Simulation summary

CsRbNiCl4 in P2_1/m, no. 11 / HSE06 / maximum absolute site-projected moment within Ni spheres 1.67 μB
CaSnSiO5 in C2/c, no. 15, (100) surface plane, O-terminated, with O and CaSnSiO beneath, from the bulk band edges / r2SCAN / valence band maximum below the vacuum level 7.2 eV